Calculated properties

When a vacant oxygen site in Ta6Sr3Si4O26 (space group P-62m) (site 3f at 0.78 0 0) is calculated with r²SCAN with HSE06 band edges (remark: further charges may be stable), the no. of unpaired electrons for defect charge +2 is 0.00 and the no. of unpaired electrons for defect charge +1 is 1.

When a lanthanum dopant on a strontium site in ThSrBr6 (space group Pmma) is calculated with r²SCAN+rVV10 with HSE06 band edges (remark: further charges may be stable; Its formation energy is below zero at every Fermi level, so either the crystal takes up this defect in bulk, or a competing phase that would limit it isn't listed), the no. of unpaired electrons for defect charge +1 is 0.00 and the no. of unpaired electrons for defect charge 0 is 1.

We ran r²SCAN with HSE06 band edges on a lanthanum dopant on a barium site in Ba7ZrB6O18 (space group R-3) (site 3a at 0 0 0) (remark: further charges may be stable) and found that its no. of unpaired electrons for defect charge +1 is 0.00 and its no. of unpaired electrons for defect charge 0 is 1.

We ran r²SCAN with HSE06 band edges on a silicon-on-aluminum antisite defect in Al2CaSiO6 (space group Cc) (site 4a at 0.3 0.4 0.97) and found that its no. of unpaired electrons for defect charge +1 is 0.00, its no. of unpaired electrons for defect charge 0 is 1 and its no. of unpaired electrons for defect charge -1 is 0.00.

We ran r²SCAN with HSE06 band edges on a vacant bismuth site in Bi2TeO6 (space group Cmce) (remark: further charges may be stable; By its imaginary polar vibration the perfect crystal would distort at 0 K, and these numbers are for the undistorted form) and found that its no. of unpaired electrons for defect charge +2 is 1, its no. of unpaired electrons for defect charge +1 is 2 and its no. of unpaired electrons for defect charge -3 is 0.00.

When F on O's site in La2Si2O7 (space group C2/m) (site 4i at 0.36 0 0.71) is calculated with r²SCAN with HSE06 band edges (remark: further charges may be stable), the no. of unpaired electrons for defect charge +1 is 0.00 and the no. of unpaired electrons for defect charge 0 is 1.

When a magnesium dopant on a scandium site in Sc2Sr3O6 (space group I4/mmm) is calculated with r²SCAN with HSE06 band edges, the no. of unpaired electrons for defect charge +1 is 0.00, the no. of unpaired electrons for defect charge 0 is 1 and the no. of unpaired electrons for defect charge -1 is 0.00.

We ran r²SCAN+rVV10 with HSE06 band edges on Mg vacancy in MgCd3Te4 (space group P-43m) (remark: further charges may be stable) and found that its no. of unpaired electrons for defect charge +2 is 0.00, its no. of unpaired electrons for defect charge -1 is 1 and its no. of unpaired electrons for defect charge -2 is 0.00.

We ran r²SCAN with HSE06 band edges on interstitial magnesium in Mg6Se5S (space group C2/m) (remark: further charges may be stable) and found that its no. of unpaired electrons for defect charge +2 is 0.00 and its no. of unpaired electrons for defect charge +1 is 1.

When an oxygen dopant on a fluorine site in trirutile Li2GeF6 (site 4f at 0.28 0.28 0) is calculated with r²SCAN with HSE06 band edges, the no. of unpaired electrons for defect charge +1 is 2, the no. of unpaired electrons for defect charge 0 is 1 and the no. of unpaired electrons for defect charge -1 is 0.00.

We ran r²SCAN with HSE06 band edges on Cr on Ag's site in Ag10Si3S11 (space group P-1) (site 2i at 0.01 0.27 0.31) and found that its no. of unpaired electrons for defect charge +2 is 3, its no. of unpaired electrons for defect charge +1 is 4 and its no. of unpaired electrons for defect charge 0 is 5.

We ran r²SCAN+rVV10 with HSE06 band edges on interstitial antimony in wurtzite AlSb (space group P63mc) and found that its no. of unpaired electrons for defect charge +1 is 0.00, its no. of unpaired electrons for defect charge 0 is 1 and its no. of unpaired electrons for defect charge -1 is 0.00.

When a lithium dopant on a calcium site in MgCaSe2 (space group R-3m) is calculated with r²SCAN with HSE06 band edges (remark: further charges may be stable), the no. of unpaired electrons for defect charge 0 is 1 and the no. of unpaired electrons for defect charge -1 is 0.00.

When a silicon dopant on a phosphorus site in GeP2 (space group Pbam) (site 4h at 0.11 0.61 0.5) is calculated with r²SCAN+rVV10 with HSE06 band edges, the no. of unpaired electrons for defect charge 0 is 1 and the no. of unpaired electrons for defect charge -1 is 0.00.

When a nitrogen dopant on a sulfur site in GeS2 (space group I-42d) is calculated with r²SCAN with HSE06 band edges, the no. of unpaired electrons for defect charge +3 is 0.00, the no. of unpaired electrons for defect charge +1 is 0.00, the no. of unpaired electrons for defect charge 0 is 1 and the no. of unpaired electrons for defect charge -1 is 0.00.

We ran r²SCAN with HSE06 band edges on Mg vacancy in Mg2Zn3SeS4 (space group I-4m2) (remark: further charges may be stable) and found that its no. of unpaired electrons for defect charge +2 is 0.00, its no. of unpaired electrons for defect charge 0 is 0.00, its no. of unpaired electrons for defect charge -1 is 1 and its no. of unpaired electrons for defect charge -2 is 0.00.

When a nitrogen dopant on a selenium site in AuLaBaSeS2 (space group Cmcm) is calculated with r²SCAN+rVV10 with HSE06 band edges, the no. of unpaired electrons for defect charge +1 is 0.00, the no. of unpaired electrons for defect charge 0 is 1 and the no. of unpaired electrons for defect charge -1 is 0.00.

We ran r²SCAN with HSE06 band edges on Mg on Al's site in BaAl4O7 (space group Pmn21) (site 4b at 0.25 0.18 0.47) and found that its no. of unpaired electrons for defect charge +1 is 0.00, its no. of unpaired electrons for defect charge 0 is 1 and its no. of unpaired electrons for defect charge -1 is 0.00.

When La on Sr's site in Sr2GaTaO6 (space group I4/m) is calculated with r²SCAN with HSE06 band edges (remark: further charges may be stable), the no. of unpaired electrons for defect charge +1 is 0.00 and the no. of unpaired electrons for defect charge 0 is 1.

When interstitial selenium in SnZn2Se4 (space group I-4) is calculated with r²SCAN+rVV10 with HSE06 band edges, the no. of unpaired electrons for defect charge +2 is 0.00, the no. of unpaired electrons for defect charge +1 is 1 and the no. of unpaired electrons for defect charge 0 is 0.00.

We ran r²SCAN+rVV10 with HSE06 band edges on a silicon-on-sulfur antisite defect in SiS2 (space group P21/c) (site 4e at 0.23 0.61 0.51) (remark: further charges may be stable) and found that its no. of unpaired electrons for defect charge +4 is 0.00, its no. of unpaired electrons for defect charge +3 is 1, its no. of unpaired electrons for defect charge +2 is 0.00, its no. of unpaired electrons for defect charge +1 is 1, its no. of unpaired electrons for defect charge 0 is 0.00 and its no. of unpaired electrons for defect charge -1 is 1.

When Mo on Ga's site in beta-Ga2O3 (space group C2/m) (site 4i at 0.09 0 0.29) is calculated with r²SCAN with HSE06 band edges (remark: further charges may be stable), the no. of unpaired electrons for defect charge +3 is 0.00, the no. of unpaired electrons for defect charge +2 is 1 and the no. of unpaired electrons for defect charge +1 is 2.

When Ti vacancy in tetragonal SrTiO3 (space group I4/mcm) is calculated with r²SCAN with HSE06 band edges (remark: further charges may be stable; By its imaginary polar vibration the perfect crystal would distort at 0 K, and these numbers are for the undistorted form), the no. of unpaired electrons for defect charge +2 is 0.00, the no. of unpaired electrons for defect charge +1 is 1 and the no. of unpaired electrons for defect charge -4 is 0.00.

We ran r²SCAN with HSE06 band edges on Cu on Bi's site in BiCuW2O8 (space group P-1) (remark: further charges may be stable) and found that its no. of unpaired electrons for defect charge -1 is 1 and its no. of unpaired electrons for defect charge -2 is 0.00.

When Ni on Sc's site in Sc3GaO6 (space group R-3) is calculated with r²SCAN with HSE06 band edges, the no. of unpaired electrons for defect charge +3 is 0.00, the no. of unpaired electrons for defect charge +2 is 1, the no. of unpaired electrons for defect charge +1 is 0.00, the no. of unpaired electrons for defect charge 0 is 1, the no. of unpaired electrons for defect charge -1 is 2 and the no. of unpaired electrons for defect charge -2 is 1.

When an iron dopant on an antimony site in Sb2Se3 (space group C2/m) (site 4i at 0.3 0 0.86) is calculated with r²SCAN+rVV10 with HSE06 band edges, the no. of unpaired electrons for defect charge 0 is 5 and the no. of unpaired electrons for defect charge -1 is 4.

We ran r²SCAN with HSE06 band edges on a fluorine dopant on an oxygen site in triclinic V2Mg2O7 (site 2i at 0.13 0.46 0.79) and found that its no. of unpaired electrons for defect charge +1 is 0.00, its no. of unpaired electrons for defect charge 0 is 1 and its no. of unpaired electrons for defect charge -1 is 0.00.

When a phosphorus dopant on a sulfur site in anorpiment (As2S3) (space group P-1) (site 2i at 0.31 0.78 0.62) is calculated with r²SCAN+rVV10 with HSE06 band edges, the no. of unpaired electrons for defect charge +1 is 0.00, the no. of unpaired electrons for defect charge 0 is 1 and the no. of unpaired electrons for defect charge -1 is 0.00.

When a lithium dopant on a zinc site in LiNbO3-type TiZnO3 (space group R3c) is calculated with r²SCAN with HSE06 band edges, the no. of unpaired electrons for defect charge +2 is 1, the no. of unpaired electrons for defect charge +1 is 0.00 and the no. of unpaired electrons for defect charge -1 is 0.00.

We ran r²SCAN with HSE06 band edges on interstitial silver in chalcopyrite AlAgS2 and found that its no. of unpaired electrons for defect charge +1 is 0.00, its no. of unpaired electrons for defect charge 0 is 1 and its no. of unpaired electrons for defect charge -1 is 0.00.

We ran r²SCAN+rVV10 with HSE06 band edges on In on Sn's site in SnO (space group Pmn21) (remark: further charges may be stable) and found that its no. of unpaired electrons for defect charge 0 is 1 and its no. of unpaired electrons for defect charge -1 is 0.00.

We ran r²SCAN with HSE06 band edges on a cerium dopant on an indium site in ordered In0.5Al0.5P (space group P-4m2) and found that its no. of unpaired electrons for defect charge +1 is 0.00 and its no. of unpaired electrons for defect charge 0 is 1.